## a-Ni66W34
r²SCAN results
remark: a learned potential made the glass; some cells are partly ordered; this method failed its lab check
total thermal conductivity (100 K): 2.28 W/(m K)
total thermal conductivity (150 K): 3.29 W/(m K)
total thermal conductivity (200 K): 4.26 W/(m K)
total thermal conductivity (250 K): 5.21 W/(m K)
total thermal conductivity (400 K): 8.02 W/(m K)
total thermal conductivity (500 K): 9.87 W/(m K)